First-principles data

At the r2SCAN+D4 level, C3Cl4S2 (space group Pc) shows a total magnetic moment of 0.00 μB/formula unit.
At the HSE06+D3 level, ClH2In2NO2 (space group P21) shows a magnetic moment of 0.00 μB/formula unit.
At the PBE level, HfOS (space group P213) shows a total spin moment per formula unit of 0.00 μB.
At the PBE level, CoSi (space group Pmmn) shows a magnetic moment of 0.40 μB/formula unit.
According to HSE06, KBiO2 (space group C2/c) has a magnetic moment of 0.00 μB/formula unit.
According to PBE, CaMn3Fe3P4 (space group P-6m2) has a net magnetic moment of 7.9 μB/formula unit.
According to r2SCAN, WOSCl (space group C2) has a net magnetic moment of 0.00 μB per formula unit.
According to r2SCAN, Si2TiW3 (space group Fdd2) has a net magnetic moment of 0.00 μB per formula unit.